DFT results

## Li7Mg2 [P-3m1]
DFT-r2SCAN results
volume of the conventional unit cell (Z = 1): 185.8 Å³
volume per atom: 20.65 Å³

## orthorhombic Cs2MgSiO4 [Cmc21]
DFT-PBE results
volume of the conventional unit cell: 631.7 Å³
number of formula units Z: 4
volume per atom: 19.74 Å³

## PdPtCu2O4 [P2/m]
MACE-MPA-0 (machine-learned potential) results
cell volume V: 91.66 Å³
number of formula units Z: 1
volume per atom: 11.46 Å³

## trigonal TlAgZrF6 [P312]
DFT-r2SCAN results
cell volume V: 176.2 Å³
number of atoms in the cell: 9
volume per atom: 19.58 Å³

## N-niobium pentoxide
DFT-r2SCAN results
conventional cell volume (Z = 16): 1584 Å³

## α-cristobalite germanium dioxide [P41212]
DFT-PBE results
volume of the conventional unit cell: 189.4 Å³
number of formula units Z: 4

## tetragonal HfPt2Ag [I4/mmm]
HSEsol results
unit-cell volume: 129.2 Å³
number of atoms in the cell: 8

## trigonal Ag2Al3 [P-3m1]
EAM (force field) results
volume of the conventional unit cell (5 atoms): 96.56 Å³